DFT results

compound & symmetry & case & experimental value & theory & remark & result \\
\hline
Ti$_2$AlN (0001)/Ba$_4$Ta$_2$O$_9$ (0001) stack & - & - & - & r2SCAN+rVV10 with HSE06 band edges & this method failed a lab check: a barrier's change between two metals on one substrate & n-type Schottky barrier height 4.76 eV; p-type Schottky barrier height 0.84 eV \\
LaNiSi2 & Cmcm & - & - & r²SCAN & - & √⟨v_F²⟩ 5.44 10⁵ m/s; Drude plasma frequency for E ∥ a 4.51 eV; plasma energy along the b direction 3.29 eV; ħω_p,c 4.91 eV \\
Im-3m V(100) on Cm AlGa3N4(010) [wurtzite (11-20)] & - & - & - & r2SCAN+rVV10 & this method failed a lab check: work of separation & ideal work of separation (W$_{sep}$) 3.26 J/m2 \\
cubic perovskite RbSrCl3 & - & - & - & r2SCAN with spin–orbit coupling & - & SO split-off energy 0.061 eV; magnitude of the valence-band spin splitting 0.00 meV; spin-splitting coefficient α$_{VB}$ 0.00 eV Å; spin splitting Δ$_{CB}$ 0.00 meV; CB spin-splitting coefficient α 0.00 eV Å \\
V3Ta2Al & P4/mmm & - & - & optB88-vdW & doubtful: it includes the strain energy of another functional's geometry & E$_{form}$ -0.1 eV/atom \\
cubic diamond (carbon) & - & -2.4% uniaxial strain along [111] & unstrained C (diamond, Fd-3m): band gap = 5.47 eV (300 K) & rev-vdW-DF2 & - & calculated band-gap energy 4.5 eV \\
Al$_5$Pd$_4$Ni & P4/mmm & - & - & r²SCAN & - & C$_{abs}$/V of a small sphere in water (400–700 nm) 31 μm²/μm³; C$_{abs}$/V of a small sphere in water (700–1350 nm) 2.4 μm²/μm³ \\
In$_5$Rh$_6$Zr & Cmmm & - & - & r²SCAN & - & mean atoms-in-molecules (AIM) charge on Zr 1.72 e; mean atoms-in-molecules (AIM) charge on Rh -0.80 e; mean atoms-in-molecules (AIM) charge on In 0.61 e \\